Simulation summary

SrSF (Cmce), H interstitial, growth conditions most conducive to defect formation by r2SCAN with HSE06 band edges => charge-state +1 formation energy (EF at the VB maximum) 1.47 eV, charge-state 0 formation energy (EF at the VB maximum) 1.77 eV, charge-state -1 formation energy (EF at the VB maximum) 2.46 eV
CuHg2GaS4 (I-4), Ga vacancy, in the growth that favours it most by r2SCAN with HSE06 band edges => charge-state +1 formation energy (EF at the VB maximum) 1.59 eV, charge-state -1 formation energy (EF at the VB maximum) 2.61 eV, charge-state -3 formation energy (EF at the VB maximum) 4.04 eV
gamma-tellurium dioxide, H interstitial, growth conditions most conducive to defect formation by r2SCAN with HSE06 band edges => charge-state +1 formation energy (EF at the VB maximum) -1.64 eV, charge-state 0 formation energy (EF at the VB maximum) 1.76 eV, charge-state -1 formation energy (EF at the VB maximum) 4.75 eV
AgYSe₂ (P2₁2₁2₁), substitutional Mg impurity at the Y site, growth conditions most conducive to defect formation by r2SCAN with HSE06 band edges => charge-state 0 formation energy (EF at the VB maximum) 0.90 eV, charge-state -1 formation energy (EF at the VB maximum) 0.93 eV
TiGa₄O₈ (C2/m), O interstitial, growth conditions most conducive to defect formation by r2SCAN with HSE06 band edges => charge-state +4 formation energy (EF at the VB maximum) 0.41 eV, charge-state +3 formation energy (EF at the VB maximum) 0.35 eV, charge-state +2 formation energy (EF at the VB maximum) 0.29 eV, charge-state +1 formation energy (EF at the VB maximum) 1.51 eV, charge-state 0 formation energy (EF at the VB maximum) 3.05 eV, charge-state -1 formation energy (EF at the VB maximum) 5.76 eV
Mg₆SeS₅ (C2/m), substitutional Eu impurity at the Mg site, Wyckoff 8j, (x, y, z) = (0.24, 0.33, 0.75), defect E_f minimized over growth conditions by r2SCAN with HSE06 band edges => charge-state +2 formation energy (EF at the VB maximum) -0.02 eV, charge-state +1 formation energy (EF at the VB maximum) -0.40 eV, charge-state 0 formation energy (EF at the VB maximum) 1.02 eV, charge-state -1 formation energy (EF at the VB maximum) 5.11 eV
scheelite strontium tungstate (I4₁/a), substitutional Nd impurity at the Sr site, growth conditions most conducive to defect formation by r2SCAN with HSE06 band edges (remark: further charges may be stable) => charge-state +1 formation energy (EF at the VB maximum) -4.15 eV, charge-state 0 formation energy (EF at the VB maximum) 0.50 eV
Al₄SbAs₃ (P4̄3m), substitutional C impurity at the Sb site, growth conditions most conducive to defect formation by r2SCAN+rVV10 with HSE06 band edges => charge-state 0 formation energy (EF at the VB maximum) 1.59 eV, charge-state -1 formation energy (EF at the VB maximum) 1.67 eV
PZT 50/50 (Pb₂ZrTiO₆) (R3m), substitutional Tl impurity at the Pb site, 3a position (0, 0, 0), optimal growth conditions for forming this defect by r2SCAN with HSE06 band edges => charge-state +1 formation energy (EF at the VB maximum) 0.10 eV, charge-state -1 formation energy (EF at the VB maximum) 1.90 eV
BaTe2O6 (Cmcm), Cl on O's site, site 4c at 0 0.73 0.25, in the growth that favours it most by r2SCAN with HSE06 band edges => charge-state -1 formation energy (EF at the VB maximum) 4.51 eV
ZnNaP (P4/nmm), antisite Zn on the Na sublattice, growth conditions most conducive to defect formation by r2SCAN with HSE06 band edges (remark: further charges may be stable) => charge-state +1 formation energy (EF at the VB maximum) 0.68 eV, charge-state 0 formation energy (EF at the VB maximum) 1.67 eV, charge-state -1 formation energy (EF at the VB maximum) 2.65 eV
BeCdSe₂ (Pna2₁), substitutional F impurity at the Se site, 4a position (0.11, 0.15, 0.6), optimal growth conditions for forming this defect by r2SCAN with HSE06 band edges => charge-state +1 formation energy (EF at the VB maximum) 0.37 eV, charge-state 0 formation energy (EF at the VB maximum) 2.37 eV, charge-state -1 formation energy (EF at the VB maximum) 3.92 eV, charge-state -2 formation energy (EF at the VB maximum) 7.42 eV
NaBa3TaO6 (R-3c), Ta vacancy, in the growth that favours it most by r2SCAN with HSE06 band edges (remark: further charges may be stable) => charge-state -4 formation energy (EF at the VB maximum) 12.29 eV, charge-state -5 formation energy (EF at the VB maximum) 14.67 eV
zinc oxide (ZnO) (P6₃mc), substitutional Mg impurity at the Zn site, 2b site at fractional coordinates 1/3, 2/3, 0.17, optimal growth conditions for forming this defect by r2SCAN with HSE06 band edges => charge-state 0 formation energy (EF at the VB maximum) 0.12 eV
Zn₈TeSe₇ (F4̄3m), H interstitial, growth conditions most conducive to defect formation by r2SCAN with HSE06 band edges => charge-state +1 formation energy (EF at the VB maximum) 0.91 eV, charge-state 0 formation energy (EF at the VB maximum) 2.77 eV, charge-state -1 formation energy (EF at the VB maximum) 3.60 eV
BeCu₂SiS₄ (I4̄2m), missing S atom, growth conditions most conducive to defect formation by r2SCAN with HSE06 band edges => charge-state +2 formation energy (EF at the VB maximum) 1.71 eV, charge-state +1 formation energy (EF at the VB maximum) 2.51 eV, charge-state 0 formation energy (EF at the VB maximum) 1.85 eV, charge-state -1 formation energy (EF at the VB maximum) 3.61 eV, charge-state -2 formation energy (EF at the VB maximum) 5.69 eV
Sr2BN2F (Pnma), B vacancy, in the growth that favours it most by r2SCAN with HSE06 band edges => charge-state +3 formation energy (EF at the VB maximum) -1.45 eV, charge-state +2 formation energy (EF at the VB maximum) -1.66 eV, charge-state +1 formation energy (EF at the VB maximum) -0.77 eV, charge-state 0 formation energy (EF at the VB maximum) 1.68 eV, charge-state -1 formation energy (EF at the VB maximum) 4.46 eV, charge-state -2 formation energy (EF at the VB maximum) 8.49 eV
ScY₃O₆ (Ia3̄), Sc interstitial, growth conditions most conducive to defect formation by r2SCAN with HSE06 band edges => charge-state -3 formation energy (EF at the VB maximum) 18.60 eV
cadmium diarsenide (CdAs₂) (I4₁22), substitutional P impurity at the As site, growth conditions most conducive to defect formation by r2SCAN+rVV10 with HSE06 band edges => charge-state 0 formation energy (EF at the VB maximum) 0.10 eV
cubic antiperovskite Na₃OCl, substitutional Se impurity at the Cl site, growth conditions most conducive to defect formation by r2SCAN with HSE06 band edges (remark: further charges may be stable) => charge-state 0 formation energy (EF at the VB maximum) 0.54 eV, charge-state -1 formation energy (EF at the VB maximum) 1.93 eV
La₂BaO₄ (Fd3̄m), O interstitial, growth conditions most conducive to defect formation by r2SCAN with HSE06 band edges => charge-state +2 formation energy (EF at the VB maximum) 0.59 eV, charge-state +1 formation energy (EF at the VB maximum) 0.37 eV, charge-state 0 formation energy (EF at the VB maximum) 1.00 eV, charge-state -1 formation energy (EF at the VB maximum) 3.56 eV, charge-state -2 formation energy (EF at the VB maximum) 5.60 eV
Ti₂RbBr₉ (P2/c), substitutional Nb impurity at the Ti site, atomic chemical potentials pinned by the products of host decomposition by r2SCAN+rVV10 with HSE06 band edges => charge-state +1 formation energy (EF at the VB maximum) -1.15 eV, charge-state 0 formation energy (EF at the VB maximum) 0.39 eV, charge-state -1 formation energy (EF at the VB maximum) 2.85 eV
Ta₂Cu₃Tl₃S₈ (C2), antisite Ta on the Cu sublattice, Wyckoff position 4c at (0.13, 0.25, 0.68), growth conditions giving the defect its lowest formation energy by r2SCAN+rVV10 with HSE06 band edges => charge-state +3 formation energy (EF at the VB maximum) 1.08 eV, charge-state +2 formation energy (EF at the VB maximum) 1.09 eV, charge-state +1 formation energy (EF at the VB maximum) 1.81 eV, charge-state 0 formation energy (EF at the VB maximum) 3.25 eV, charge-state -1 formation energy (EF at the VB maximum) 5.60 eV, charge-state -2 formation energy (EF at the VB maximum) 8.27 eV
sodium tetrasulfide (NaS₂) (I4̄2d), substitutional P impurity at the S site, at (0.12, 0.65, 0.65), Wyckoff 16e, for the growth condition that minimizes the defect's E_f by r2SCAN with HSE06 band edges => charge-state +1 formation energy (EF at the VB maximum) 1.59 eV, charge-state 0 formation energy (EF at the VB maximum) 1.94 eV, charge-state -1 formation energy (EF at the VB maximum) 3.58 eV